Calculated properties

At the r²SCAN+SOC level, Zn4Cd2S2Te3Se (C2) (remark: doubtful: it includes the strain energy of another functional's geometry) shows an energy of mixing from CdZn2STe2 and CdZn2SSe2 in the C222 structure of 8.923 meV/atom.